First-principles data

r²SCAN predicts that YZrGa (space group I4/mmm, tetragonal) has a figure of merit ρ0λ of 19.0 ×10⁻¹⁶ Ω m², a smallest intraband plasma frequency of 2.36 eV, an ωp,max of 3.37 eV, a ρ0λ along the best axis of 15.9 ×10⁻¹⁶ Ω m² and a resistivity–mean free path product along the worst axis of 30.7 ×10⁻¹⁶ Ω m².